Computed values

pekovite (SrSi2B2O8) was studied in r²SCAN, where its principal EFG component Vzz at the Sr site equals 4.47 ×10²¹ V/m², its asymmetry parameter of the electric field gradient at Sr equals 0.11, its unsigned quadrupole coupling constant (QCC) of Sr equals 33.0 MHz, its max. NQR freq. (Sr) equals 5.49 MHz, its principal EFG component Vzz at the Si site equals 1.01 ×10²¹ V/m² and its asymmetry parameter of the electric field gradient at Si equals 0.60. Rh2Ni6Fe (space group C2/m, #12) was studied in r²SCAN, where its principal EFG component Vzz at the Fe site equals 3.21 ×10²¹ V/m², its asymmetry parameter of the electric field gradient at Fe equals 0.34, its principal EFG component Vzz at the Rh site equals -1.62 ×10²¹ V/m² and its asymmetry parameter of the electric field gradient at Rh equals 0.07. MgTlRbI4 (space group P2_1/m, #11) was studied in r²SCAN+rVV10, where its principal EFG component Vzz at the Mg site equals 0.29 ×10²¹ V/m², its asymmetry parameter of the electric field gradient at Mg equals 0.47, its unsigned quadrupole coupling constant (QCC) of Mg equals 1.40 MHz and its max. NQR freq. (Mg) equals 0.403 MHz. Al3Zr2Sc3 (space group Immm, #71) was studied in r²SCAN, where its principal EFG component Vzz at the Zr site equals 2.95 ×10²¹ V/m², its asymmetry parameter of the electric field gradient at Zr equals 0.26, its unsigned quadrupole coupling constant (QCC) of Zr equals 12.6 MHz and its max. NQR freq. (Zr) equals 3.72 MHz. Y4Rh3Zn (space group Pmmm) was studied in r²SCAN, where its principal EFG component Vzz at the Zn site equals -2.57 ×10²¹ V/m², its asymmetry parameter of the electric field gradient at Zn equals 0.09, its unsigned quadrupole coupling constant (QCC) of Zn equals 7.57 MHz and its max. NQR freq. (Zn) equals 2.27 MHz. Mg6Sb5 (space group R-3c, #167) was studied in r²SCAN+rVV10, where its principal EFG component Vzz at the Mg site equals -0.95 ×10²¹ V/m², its asymmetry parameter of the electric field gradient at Mg equals 0.54, its unsigned quadrupole coupling constant (QCC) of Mg equals 4.58 MHz and its max. NQR freq. (Mg) equals 1.31 MHz. Within r²SCAN+rVV10, C18H16N2O4 (space group P-1) is found to have a principal EFG component Vzz at the N site of -7.67 ×10²¹ V/m², an asymmetry parameter of the electric field gradient at N of 0.18, an unsigned quadrupole coupling constant (QCC) of N of 3.79 MHz and a max. NQR freq. (N) of 3.01 MHz. Within r²SCAN+rVV10, HfCuKTe2S (space group Cmcm, #63) is found to have a principal EFG component Vzz at the K site of 1.16 ×10²¹ V/m², an asymmetry parameter of the electric field gradient at K of 0.50, an unsigned quadrupole coupling constant (QCC) of K of 1.69 MHz, a max. NQR freq. (K) of 0.878 MHz, a principal EFG component Vzz at the Cu site of 2.82 ×10²¹ V/m² and an asymmetry parameter of the electric field gradient at Cu of 0.78. CuBaCsF6 (space group C2/m, #12) was studied in r²SCAN, where its principal EFG component Vzz at the Cs site equals -10.4 ×10²¹ V/m², its asymmetry parameter of the electric field gradient at Cs equals 0.12, its unsigned quadrupole coupling constant (QCC) of Cs equals 0.866 MHz, its max. NQR freq. (Cs) equals 0.185 MHz, its principal EFG component Vzz at the Ba site equals -15.3 ×10²¹ V/m² and its asymmetry parameter of the electric field gradient at Ba equals 0.43. InAuPdBa (space group R3m, #160) was studied in r²SCAN, where its principal EFG component Vzz at the Ba site equals -10.7 ×10²¹ V/m², its asymmetry parameter of the electric field gradient at Ba equals 0.00, its unsigned quadrupole coupling constant (QCC) of Ba equals 61.2 MHz, its max. NQR freq. (Ba) equals 30.6 MHz, its principal EFG component Vzz at the Pd site equals 8.62 ×10²¹ V/m² and its asymmetry parameter of the electric field gradient at Pd equals 0.00. CuNiCa2N (space group P4/mmm, #123) was studied in r²SCAN, where its principal EFG component Vzz at the N site equals -0.39 ×10²¹ V/m², its asymmetry parameter of the electric field gradient at N equals 0.00, its unsigned quadrupole coupling constant (QCC) of N equals 0.191 MHz and its max. NQR freq. (N) equals 0.143 MHz. Within r²SCAN+rVV10, CrPSe2S2 (space group C2/m, #12) is found to have a principal EFG component Vzz at the Se site of 42.5 ×10²¹ V/m² and an asymmetry parameter of the electric field gradient at Se of 0.51. Within r²SCAN+U, Ti8U3CaO24 (space group P-1, #2) is found to have a principal EFG component Vzz at the Ca site of 3.63 ×10²¹ V/m², an asymmetry parameter of the electric field gradient at Ca of 0.34, an unsigned quadrupole coupling constant (QCC) of Ca of 3.59 MHz and a max. NQR freq. (Ca) of 0.760 MHz. CsAg2CeCl6 (space group R-3) was studied in r²SCAN+U, where its principal EFG component Vzz at the Cl site equals 0.85 ×10²¹ V/m², its asymmetry parameter of the electric field gradient at Cl equals 0.71, its unsigned quadrupole coupling constant (QCC) of Cl equals 1.68 MHz and its max. NQR freq. (Cl) equals 0.906 MHz. Within r²SCAN, MgAg4O6 (space group R-3m, #166) is found to have a principal EFG component Vzz at the Mg site of -0.80 ×10²¹ V/m², an asymmetry parameter of the electric field gradient at Mg of 0.00, an unsigned quadrupole coupling constant (QCC) of Mg of 3.83 MHz, a max. NQR freq. (Mg) of 1.15 MHz, a principal EFG component Vzz at the O site of -12.1 ×10²¹ V/m² and an asymmetry parameter of the electric field gradient at O of 0.58. Within r²SCAN, CdMgPbO4 (space group Imma, #74) is found to have a principal EFG component Vzz at the Cd site of -3.65 ×10²¹ V/m² and an asymmetry parameter of the electric field gradient at Cd of 0.54. Within r²SCAN+rVV10, SnLi2K2Te4 (space group Fmm2, #42) is found to have a principal EFG component Vzz at the K site of 1.34 ×10²¹ V/m², an asymmetry parameter of the electric field gradient at K of 0.40, an unsigned quadrupole coupling constant (QCC) of K of 1.95 MHz, a max. NQR freq. (K) of 0.999 MHz, a principal EFG component Vzz at the Li site of -0.037 ×10²¹ V/m² and an asymmetry parameter of the electric field gradient at Li of 0.77. Within r²SCAN, Pt9Mn2Nb (space group P4/mmm, #123) is found to have a principal EFG component Vzz at the Nb site of -0.49 ×10²¹ V/m², an asymmetry parameter of the electric field gradient at Nb of 0.00, an unsigned quadrupole coupling constant (QCC) of Nb of 3.81 MHz, a max. NQR freq. (Nb) of 0.636 MHz, a principal EFG component Vzz at the Mn site of 0.39 ×10²¹ V/m² and an asymmetry parameter of the electric field gradient at Mn of 0.00. Within r²SCAN+U, HfCrBiO6 (space group P4_2nm, #102) is found to have a principal EFG component Vzz at the Bi site of -11.3 ×10²¹ V/m², an asymmetry parameter of the electric field gradient at Bi of 0.86, an unsigned quadrupole coupling constant (QCC) of Bi of 115 MHz, a max. NQR freq. (Bi) of 18.0 MHz, a principal EFG component Vzz at the Cr site of 1.17 ×10²¹ V/m² and an asymmetry parameter of the electric field gradient at Cr of 0.90. PdFrTe (space group C2/m, #12) was studied in r²SCAN+rVV10, where its principal EFG component Vzz at the Fr site equals -11.4 ×10²¹ V/m², its asymmetry parameter of the electric field gradient at Fr equals 0.13, its principal EFG component Vzz at the Pd site equals 4.63 ×10²¹ V/m², its asymmetry parameter of the electric field gradient at Pd equals 0.82, its unsigned quadrupole coupling constant (QCC) of Pd equals 73.8 MHz and its max. NQR freq. (Pd) equals 20.1 MHz. Within r²SCAN+rVV10, In4SnS7 (space group Pc) is found to have a principal EFG component Vzz at the Sn site of -14.4 ×10²¹ V/m² and an asymmetry parameter of the electric field gradient at Sn of 0.52. AuCuTiHf (space group P4mm, #99) was studied in r²SCAN, where its principal EFG component Vzz at the Hf site equals 10.6 ×10²¹ V/m², its asymmetry parameter of the electric field gradient at Hf equals 0.00, its unsigned quadrupole coupling constant (QCC) of Hf equals 866 MHz, its max. NQR freq. (Hf) equals 186 MHz, its principal EFG component Vzz at the Ti site equals 2.36 ×10²¹ V/m² and its asymmetry parameter of the electric field gradient at Ti equals 0.00. LiSiB6 (space group Cmce, #64) was studied in r²SCAN, where its principal EFG component Vzz at the Li site equals 0.062 ×10²¹ V/m², its asymmetry parameter of the electric field gradient at Li equals 0.88, its unsigned quadrupole coupling constant (QCC) of Li equals 0.060 MHz, its max. NQR freq. (Li) equals 0.034 MHz, its principal EFG component Vzz at the Si site equals -0.62 ×10²¹ V/m² and its asymmetry parameter of the electric field gradient at Si equals 0.46. Within r²SCAN+U+rVV10, K3Mn2I2Cl5 (space group I4/mmm) is found to have a principal EFG component Vzz at the Mn site of -0.37 ×10²¹ V/m², an asymmetry parameter of the electric field gradient at Mn of 0.00, an unsigned quadrupole coupling constant (QCC) of Mn of 2.92 MHz, a max. NQR freq. (Mn) of 0.877 MHz, a principal EFG component Vzz at the I site of 17.1 ×10²¹ V/m² and an asymmetry parameter of the electric field gradient at I of 0.00.